Computed values

compound; symmetry; functional; result
pyrite-type OsTe2; -; BLYP; cell volume V (Z = 4) 296.1 Å³
MgZnO2; P3m1, #156; DFT (PBE); unit cell volume (12 atoms) 148.2 Å³
MgSiCl6; R-3, #148; DFT (PBEsol); "cell volume V (hexagonal axes) 496.0 Å³; number of atoms in the cell 24"
Ga4AsP2Bi; P-42m, #111; DFT (r2SCAN); "cell volume 187.5 Å³; number of formula units Z 1"